{"formula": "orthorhombic RaAg₂GeSe₄", "sg": "I222, #23", "xc": "r²SCAN+SOC", "r2SCAN gap with the coupling [eV]": 0.59}
{"formula": "triclinic C₂₆H₁₈F₈N₄O₈", "sg": "P1̄, #2", "xc": "r²SCAN+SOC", "r2SCAN gap with the coupling [eV]": 3.48}